Simulation summary

Within HSE06, Hf3Cr2C2N3 in R3m is found to have an electronic density of states near the Fermi level (within about 0.2 eV) of 0.259 states/eV per atom, a spin polarization around the Fermi energy of 34.97 % and a maximum local spin moment of 2.557 Bohr magnetons.
Within HSE06 + spin-orbit coupling, mobile electrons in MgZn2F6 in P42/mnm is found to have a largest ratio of power factor to scattering time at 300 K of 3.0 ×10¹⁰ W/(m K² s), a largest ratio of power factor to scattering time at 600 K of 8.2 ×10¹⁰ W/(m K² s) and a largest ratio of power factor to scattering time at 900 K of 15 ×10¹⁰ W/(m K² s).
Within r²SCAN+U shifted to the HSE06 gap, PbCrF4 in I4/mcm is found to have an absorption threshold for vertical transitions at α = 1 μm⁻¹ of 4.18 eV, a calculated absorption threshold measured from the band-gap energy of 0.85 eV, an absorption threshold for vertical transitions at α = 10 μm⁻¹ of 6.81 eV, a linear absorption coefficient (direct transitions, 589 nm) of 0.00 per μm and an ideal solar cell efficiency for a 0.5 μm thick absorber with direct absorption only of 0.0 %.
Within PBEsol, Ti4SiC2N3 in R3m is found to have a reflectance at 589 nm of 32.91 %, a refractive index n (λ = 589 nm) of 2.256, a k (589 nm) of 1.688, a refractive index n (λ = 193 nm) of 2.329 and a k (193 nm) of 1.879.
Within r2SCAN, Th2AlSi2 in Immm is found to have a plasma energy of 4.17 eV, a Fermi-surface rms average of vF of 5.34 ×10⁵ m/s, a product of resistivity and mean free path of 16.4 ×10⁻¹⁶ Ω m², a min. plasma freq. of 3.70 eV, a maximum Drude plasma frequency of 4.90 eV and a ρλ along the most favorable axis of 13.5 ×10⁻¹⁶ Ω m².
Ca3NiTiO6 in R-3c was studied in r²SCAN+U, where its magnetization equals 0.18 T.
Within PBEsol, PtPdTe2Se2 in P21/c (remark: without LO-TO splitting) is found to have a highest-frequency Γ mode without LO–TO splitting of 194 cm^-1.
Within r2SCAN, Y3RhIr2Ga2Sn in Amm2 is found to have a plasma energy of 3.48 eV, a Fermi-surface rms average of vF of 4.14 ×10⁵ m/s, a product of resistivity and mean free path of 18.1 ×10⁻¹⁶ Ω m², a min. plasma freq. of 2.57 eV, a maximum Drude plasma frequency of 4.77 eV and a ρλ along the most favorable axis of 10.0 ×10⁻¹⁶ Ω m².